Compound & lab value & Method & Bulk modulus B [GPa] \\
\hline
bunsenite (nickel oxide) & bulk modulus = 205 GPa & r2SCAN+U & 213 \\